First-principles data

At the DFT (r2SCAN) level, orthorhombic SiP2 (Pnma) shows a net moment per formula unit of 0.00 μB.

According to DFT (r2SCAN), vanadium sesquioxide (V$_2$O$_3$) (No. 12) has a net magnetic moment of 0.00 μB per formula unit.